DFT results

According to r²SCAN, ScHfRh2 (Fm-3m, #225) has a density of states at the Fermi level of 0.78 per eV per atom.